According to r²SCAN with HSE06 band edges, B on C's site in rhombohedral Al4C3 in R-3m (site 3a at 0 0 0) has an E(0/−) - E_VBM of 0.09 eV and an E_CBM - E(0/−) of 2.07 eV.

According to DD-RSH-CAM, a vacancy on the O sublattice (V_O) in magnesium pyroborate in P1̄ (site 2i at 0.06 0.86 0.3) has an E(2+/0) - E_VBM of 4.90 eV, an E_CBM - E(2+/0) of 4.81 eV, an E(0/−) - E_VBM of 7.85 eV, an E_CBM - E(0/−) of 1.86 eV, an E(−/2−) - E_VBM of 8.25 eV and an E_CBM - E(−/2−) of 1.46 eV.

According to DFT-r2SCAN, the Ga-Ga pair (Ga_Hf–Ga_Hf) in ordered Hf₀.₅Zr₀.₅O₂ in Pc (an ordered alloy) (remark: the host may rearrange around Ga_Hf–Ga_Hf(+1); a lower state of Ga_Hf–Ga_Hf(+1) may be missing; the host may rearrange around Ga_Hf–Ga_Hf(0)) has an E(+/0) - E_VBM of -0.77 eV.

According to DD-RSH-CAM, Cd on the Te site (Cd_Te) in ordered Mg₀.₂₅Cd₀.₇₅Te in Amm2 (site 4d at 0 0.25 0.88) (remark: further charges may be stable) has an E(2+/0) - E_VBM of 1.40 eV, an E_CBM - E(2+/0) of 0.99 eV, an E(0/−) - E_VBM of 2.10 eV and an E_CBM - E(0/−) of 0.29 eV.

According to r²SCAN with HSE06 band edges, Ba vacancy in BaZn2(PO4)2 in P21/c (remark: further charges may be stable) has an E(−/2−) - E_VBM of 2.29 eV and an E_CBM - E(−/2−) of 3.83 eV.

According to r²SCAN with HSE06 band edges, Ge on the Y site (Ge_Y) in GeO₈Y₄ in Pnma (site 8d at 0.1 0.01 0.53) has an E(+/−) - E_VBM of 3.01 eV and an E_CBM - E(+/−) of 1.99 eV.

According to r²SCAN+rVV10 with HSE06 band edges, substitutional F on the S site (F_S) in Ge₃S₂Se in P2₁/m (site 2e at 0.95 0.25 0.61) has an E(+/−) - E_VBM of 0.41 eV and an E_CBM - E(+/−) of 0.49 eV.

At the r²SCAN with HSE06 band edges level, Se on the Zn site (Se_Zn) in ordered ZnSe₀.₅S₀.₅ in P4̄m2 shows an E(2+/+) - E_VBM of 0.18 eV, an E_CBM - E(2+/+) of 2.58 eV, an E(+/0) - E_VBM of 0.62 eV, an E_CBM - E(+/0) of 2.14 eV, an E(0/−) - E_VBM of 2.01 eV and an E_CBM - E(0/−) of 0.75 eV.

At the DFT-HSE06 level, Li on the Sc site (Li_Sc) in lithium scandate in I4₁/amd (remark: further charges may be stable) shows an E(2+/+) - E_VBM of 0.96 eV, an E_CBM - E(2+/+) of 4.80 eV, an E(+/2−) - E_VBM of 0.96 eV and an E_CBM - E(+/2−) of 4.80 eV.

According to DFT-r2SCAN, the vacancy-C pair (V_O–C_O) in quartz (silicon dioxide) in P3₂21 (remark: the host may rearrange around C_O–v_O(+4); C_O–v_O(+4) may not be converged; C_O–v_O(+2) has rearranged away from the named sites; the host may rearrange around C_O–v_O(+2); a lower state of C_O–v_O(+2) may be missing; C_O–v_O(+2) may not be converged) has an E(4+/2+) - E_VBM of -0.52 eV.

According to DFT-HSE06, substitutional Ti on the Ta site (Ti_Ta) in barium cadmium tantalate in P3̄m1 has an E(+/−) - E_VBM of 1.26 eV and an E_CBM - E(+/−) of 3.83 eV.

At the DFT-HSE06 level, substitutional Ge on the Al site (Ge_Al) in AlFeIrTi in F4̄3m shows an E(+/0) - E_VBM of 0.76 eV and an E_CBM - E(+/0) of 0.86 eV.

According to DD-RSH-CAM, Zr on Ba's site in tetragonal BaTiO3 in P4mm (remark: further charges may be stable; By its imaginary polar vibration the perfect crystal would distort at 0 K, and these numbers are for the undistorted form) has an E(2+/+) - E_VBM of 3.36 eV.

At the r²SCAN+rVV10 with HSE06 band edges level, Se vacancy in Mg4TeSe2S in P-4m2 (remark: further charges may be stable) shows an E(2+/0) - E_VBM of 1.19 eV and an E_CBM - E(2+/0) of 1.67 eV.

According to r²SCAN+rVV10 with HSE06 band edges, a vacancy on the S sublattice (V_S) in Hg₂MgS₃ in Cmc2₁ (site 8b at 0.16 0.33 0.88) has an E(2+/0) - E_VBM of 0.91 eV and an E_CBM - E(2+/0) of 0.84 eV.

According to r²SCAN with HSE06 band edges, a vacancy on the Sr sublattice (V_Sr) in As₆O₂₄SrZr₄ in R3̄ has an E(2+/+) - E_VBM of 0.23 eV, an E_CBM - E(2+/+) of 6.18 eV, an E(−/2−) - E_VBM of 1.73 eV and an E_CBM - E(−/2−) of 4.67 eV.